Ca3At2I4 (P-1) | LDA+SOC (remark: doubtful: it includes the strain energy of another functional's geometry) | mixing enthalpy with respect to P3̄m1 CaAt₂ and P3̄m1 CaI₂ 2.006 meV atom⁻¹